Calculated properties

Task: estimate the BEEF-vdW result for hexagonal Li6AsSb (P-6m2).
Answer: unit cell volume 142.6 Å³ and number of formula units Z 1

Q: What does r2SCAN+D4 give for 2H-molybdenum diselenide?
A: The unit cell volume is 126.2 Å³ and the number of atoms in the cell is 6.